DFT results

formula & symmetry & method & K$_0$ [GPa] \\
\hline
Ba2AlTaO6 & Fm-3m & DFT-r2SCAN & 178 \\
Ta$_3$HfC$_4$ & Pm$\bar{3}$m & DFT-PBEsol & 322 \\